Computed values

We ran r²SCAN+rVV10 on trigonal boron monosulfide (P-3m1) and found that its volume of the conventional unit cell (Z = 2) is 55.42 Å³.
When cubic Ba2NiIrO6 (Fm-3m) is calculated with r²SCAN, the volume of the unit cell is 518.8 Å³, the number of formula units Z is 4 and the volume per atom is 12.97 Å³.
When orthorhombic LaCu2Au (Cmcm) is calculated with HSEsol, the cell volume V is 317.8 Å³, the number of formula units Z is 4 and the volume per atom is 19.87 Å³.
We ran PBE on orthorhombic calcium imide (Cmcm) and found that its unit-cell volume (12 atoms) is 158.9 Å³ and its volume per atom is 13.24 Å³.
When tetragonal Rb5PH2 (P4/mmm) is calculated with PBE+D3(BJ), the volume of the conventional unit cell is 292.8 Å³ and the number of formula units Z is 1.
When trigonal In2HfTiSi2 (P-3m1) is calculated with PBE, the cell volume is 111.5 Å³, the number of atoms in the cell is 6 and the volume per atom is 18.58 Å³.
When orthorhombic thallium(I) arsenate (Pmn2_1) is calculated with HSE06, the unit cell volume is 361.0 Å³, the number of formula units Z is 2 and the volume per atom is 22.56 Å³.
When tetragonal PdNi2Ga (P4/mmm) is calculated with HISS (remark: doubtful: the cell isn't fully relaxed), the volume of the unit cell is 53.04 Å³ and the number of atoms in the cell is 4.
When tetragonal Ta8CoPd3 (P4/mmm) is calculated with PBEsol, the unit-cell volume (Z = 1) is 193.6 Å³.
We ran r²SCAN on KTl3UO5 (Cm) and found that its unit cell volume (20 atoms) is 393.4 Å³.
When tetragonal copper monotelluride (P4_2/mnm) is calculated with r²SCAN, the unit-cell volume is 201.4 Å³ and the number of atoms in the cell is 8.
When Ga2Se2Te (I41md) is calculated with HSE06, the volume of the unit cell is 590.4 Å³ and the number of formula units Z is 4.
We ran r²SCAN+rVV10 on Na3Cl (P4/mmm) and found that its unit cell volume is 115.9 Å³ and its number of atoms in the cell is 4.
When tetragonal RhPtAl2 (P4/mmm) is calculated with vdW-DF2, the unit cell volume is 60.03 Å³ and the number of atoms in the cell is 4.
We ran CHGNet 0.3.0+D3(BJ) (machine-learned potential) on tetragonal phosphorus (P4_2/mnm) and found that its unit cell volume (4 atoms) is 71.14 Å³ and its volume per atom is 17.79 Å³.
When SrMg2N2 (P-3m1) is calculated with PET-OMat-S (machine-learned potential), the volume of the conventional unit cell (5 atoms) is 73.59 Å³.